Simulation summary

Q: What does DFT (r2SCAN) give for CaYScTiO6 in Pc?
A: The shear modulus is 98 GPa and the Young's modulus is 250 GPa.